Simulation summary

Li3LuAt6 (C2) by HSE06 with independent particles, at long wavelengths → Δn(ω→0) (IPA on HSE06 bands) 0.015, n(0) (HSE06, IPA) 2.11
Al4GeSiTe2 (Cm) by HSE06 with independent particles, at long wavelengths → Δn(ω→0) (IPA on HSE06 bands) 0.136, n(0) (HSE06, IPA) 3.12